{"formula": "Fm-3m ZrO2(110) on Fm-3m Cu(110)", "xc": "r2SCAN+rVV10", "remark": "this method missed its lab check", "bulk static ε_r of the film material along the surface normal": 37.8, "bulk-crystal electronic permittivity of the film material in the film's out-of-plane direction": 5.33}
{"formula": "monoclinic HfZrO₄(001)/WSi₂(001) stack", "xc": "r2SCAN+rVV10", "remark": "this method missed its lab check", "bulk static ε_r of the film material along the surface normal": 19.9, "bulk-crystal electronic permittivity of the film material in the film's out-of-plane direction": 4.82}